## BaSr2F7 (space group C2/m)
r2SCAN meta-GGA results
paramagnetic Curie–Weiss temperature: -0.69 K

## K3Zn2FeF9 (space group No. 12)
r2SCAN+U results
paramagnetic Curie–Weiss temperature: -7.7 K